1. Pd3 Pt4 W1 (I4/mmm): r²SCAN N(EF) 0.62 per eV per atom
2. La5MgCo2 (Immm): r²SCAN N(EF) 0.90 per eV per atom
3. Ge4 La3 Zn4 (C2/m): r²SCAN N(EF) 0.27 per eV per atom
4. O1 Sb1 Sn1 Sr4 (Cmcm): r²SCAN+rVV10 N(EF) 0.48 per eV per atom